Q: What does r²SCAN give for the Mössbauer hyperfine parameters of 193Ir in La4IrSb in P21/m, #11?
A: The Ir Mössbauer isomer shift with respect to iridium metal is 3.00 mm/s.

Task: estimate the r²SCAN result for the Mössbauer hyperfine parameters of 193Ir in CoIr in Pmmn, #59.
Answer: Ir Mössbauer isomer shift with respect to iridium metal 0.59 mm/s

Task: estimate the r²SCAN result for the Mössbauer hyperfine parameters of 193Ir in MgZrIr2 in P4/mmm, #123.
Answer: Ir Mössbauer isomer shift with respect to iridium metal 0.56 mm/s

Q: What does r²SCAN give for the Mössbauer hyperfine parameters of 193Ir in LaIrGeP in P4/nmm, #129?
A: The Ir Mössbauer isomer shift with respect to iridium metal is -0.71 mm/s.

Task: estimate the r²SCAN result for the 193Ir Mössbauer spectrum of SrIr2SiAs in I4mm.
Answer: Ir Mössbauer isomer shift with respect to iridium metal -0.66 mm/s

Q: What does r²SCAN give for the Mössbauer hyperfine parameters of 193Ir in K5IrO6 in C2/m, #12?
A: The Ir Mössbauer isomer shift with respect to iridium metal is 1.45 mm/s.

Task: estimate the r²SCAN result for the 193Ir Mössbauer spectrum of LaIrSn2 in Cmcm.
Answer: Ir Mössbauer isomer shift with respect to iridium metal -0.37 mm/s